Simulation summary

- tetragonal Sr₂Li₂CoO₂Se₂ (I4/mmm): hybrid DFT (HSE06) calculated band gap 0.0 eV
- triclinic Sr₃HgGa₈(SeO₃)₁₆ (P1), start: r²SCAN: GW (G0W0@r2SCAN) calculated band gap 4.9 eV
- orthorhombic CaGeAs (Cmcm): hybrid DFT (HSE06) calculated band gap 0.0 eV
- orthorhombic Ag₂FeSiS₄ (Fmm2): DFT-PBEsol calculated band gap 0.2 eV
- monoclinic Na₅HF₄ (C2/m): hybrid DFT (HSE06) calculated band gap 5.8 eV
- V6MnCo (Cmmm): hybrid DFT (HSE06) calculated band gap 0.0 eV
- tetragonal BaCePb (P4/nmm): hybrid DFT (HSE06) calculated band gap 0.0 eV
- antifluorite rubidium monoxide: HSEsol calculated band gap 2.8 eV
- SnₓHf₁₋ₓO₂ (x = 0.929) (P4₂/mnm), random solid solution: hybrid DFT (HSE06) calculated band gap 3.1 eV
- ZrₓCe₁₋ₓO₂ (x = 0.743) (Fm-3m), random solid solution: hybrid DFT (HSE06) calculated band gap 3.7 eV
- trigonal SrBiAsO₆ (P312), biaxial ε_∥ = -2.4%, (0001) plane: DSH calculated band gap 5.4 eV
- monoclinic Ti₂Rh (C2/m): HISS calculated band gap 0.0 eV [experimental value: Ti2Rh (phase not stated): band gap = 0 eV (a metal, no gap)]